* sodium metaborate in I-42d: hybrid DFT (HSE06) ΔE vs. competing phases 81 meV per atom
* Sr3Nb2CS4 in P2/m: DFT (r2SCAN) ΔE vs. competing phases 87 meV per atom, crystal binding energy relative to isolated atoms 5.54 eV atom⁻¹
* Li3(B2H7)(BH4)2 in Cmmm: DFT (r2SCAN) ΔE vs. competing phases 29 meV per atom